First-principles data

## O9V2Zn4 (P21, monoclinic), Zn_V, site 2a at 0.14 0.17 0.0, in the growth that favours it most
r2SCAN with HSE06 band edges results
formation energy with Fermi level at valence band top (charge 0): 4.73 eV
formation energy with Fermi level at valence band top (charge -2): 7.57 eV
formation energy with Fermi level at valence band top (charge -3): 9.41 eV

## CdZnS2 (Pna21), Cd on Zn's site, in the growth that favours it most
r2SCAN with HSE06 band edges results
formation energy with Fermi level at valence band top (charge 0): 0.13 eV

## spinel magnesium indium sulfide, In_i, in the growth that favours it most
r2SCAN with HSE06 band edges results
remark: further charges may be stable
formation energy with Fermi level at valence band top (charge +3): -2.98 eV
formation energy with Fermi level at valence band top (charge +2): -1.56 eV
formation energy with Fermi level at valence band top (charge +1): 0.01 eV
formation energy with Fermi level at valence band top (charge 0): 2.72 eV

## ε-gallium(II) selenide, V_Se, site 2g at 0 0 0.35, in the growth that favours it most
r2SCAN+rVV10 with HSE06 band edges results
formation energy with Fermi level at valence band top (charge +2): 2.46 eV
formation energy with Fermi level at valence band top (charge +1): 2.12 eV
formation energy with Fermi level at valence band top (charge 0): 1.71 eV
formation energy with Fermi level at valence band top (charge -1): 2.78 eV
formation energy with Fermi level at valence band top (charge -2): 4.24 eV

## zinc-blende AlP (F-43m), Si on P's site, in the growth that favours it most
r2SCAN with HSE06 band edges results
formation energy with Fermi level at valence band top (charge +1): 1.29 eV
formation energy with Fermi level at valence band top (charge 0): 1.58 eV
formation energy with Fermi level at valence band top (charge -1): 2.51 eV

## wurtzite InSb (P63mc), In vacancy, in the growth that favours it most
r2SCAN+rVV10 with HSE06 band edges results
remark: further charges may be stable
formation energy with Fermi level at valence band top (charge +1): 2.10 eV
formation energy with Fermi level at valence band top (charge -1): 2.51 eV
formation energy with Fermi level at valence band top (charge -2): 2.64 eV

## Hf3SnO8 (P2), Sb on Sn's site, in the growth that favours it most
r2SCAN with HSE06 band edges results
formation energy with Fermi level at valence band top (charge +1): -3.29 eV
formation energy with Fermi level at valence band top (charge -1): 4.43 eV

## Be2SnGeAs4 (I-4), Al on Ge's site, in the growth that favours it most
r2SCAN with HSE06 band edges results
formation energy with Fermi level at valence band top (charge 0): 0.35 eV
formation energy with Fermi level at valence band top (charge -1): 0.38 eV

## Al2Se2Te (I41md, tetragonal), Se_i, in the growth that favours it most
r2SCAN+rVV10 with HSE06 band edges results
formation energy with Fermi level at valence band top (charge +1): 0.81 eV
formation energy with Fermi level at valence band top (charge 0): 1.15 eV
formation energy with Fermi level at valence band top (charge -1): 3.44 eV
formation energy with Fermi level at valence band top (charge -2): 6.04 eV

## H6LiN3Na2 (P42/m, tetragonal), N_i, in equilibrium with the phases into which the crystal would decompose
r2SCAN with HSE06 band edges results
formation energy with Fermi level at valence band top (charge +1): 1.06 eV
formation energy with Fermi level at valence band top (charge 0): 2.43 eV
formation energy with Fermi level at valence band top (charge -1): 5.89 eV
formation energy with Fermi level at valence band top (charge -3): 14.76 eV

## barium digermanide (Pnma, orthorhombic), N_Ge, site 4c at 0.2 0.25 0.46, in the growth that favours it most
r2SCAN with HSE06 band edges results
formation energy with Fermi level at valence band top (charge +1): 1.20 eV
formation energy with Fermi level at valence band top (charge -1): 2.73 eV

## alpha-tellurium dioxide, F_O, in the growth that favours it most
r2SCAN with HSE06 band edges results
formation energy with Fermi level at valence band top (charge +1): -1.72 eV
formation energy with Fermi level at valence band top (charge 0): 1.33 eV
formation energy with Fermi level at valence band top (charge -1): 3.94 eV

## Be3Te4Zn (P-43m, cubic), Be_Zn, in the growth that favours it most
r2SCAN with HSE06 band edges results
remark: Its formation energy is below zero at every Fermi level, so either the crystal takes up this defect in bulk, or a competing phase that would limit it isn't listed
formation energy with Fermi level at valence band top (charge 0): -0.12 eV

## B2S4Sr (P21/c, monoclinic), B_i, in the growth that favours it most
r2SCAN with HSE06 band edges results
formation energy with Fermi level at valence band top (charge +3): -0.66 eV
formation energy with Fermi level at valence band top (charge +2): 0.63 eV

## Cu2CdSnSe2S2 (Fmm2), Cd vacancy, in the growth that favours it most
r2SCAN with HSE06 band edges results
formation energy with Fermi level at valence band top (charge 0): 1.87 eV
formation energy with Fermi level at valence band top (charge -1): 1.96 eV
formation energy with Fermi level at valence band top (charge -2): 2.16 eV

## Cu2GeHgS3Se (Cm, monoclinic), Al_Ge, in the growth that favours it most
r2SCAN with HSE06 band edges results
formation energy with Fermi level at valence band top (charge 0): 1.06 eV
formation energy with Fermi level at valence band top (charge -1): 1.10 eV